DFT results

TlY2PuO8 (space group Cmmm) by r2SCAN -> effective hole mass along the crystallographic c axis 1.1 m0, hole effective mass along b 1.3 m0, a-axis hole mass m_h,a 2.6 m0
NaGdTeS (space group R3m) by r²SCAN+rVV10 -> basal-plane hole effective mass 0.53 m0, effective hole mass along the crystallographic c axis 5.3 m0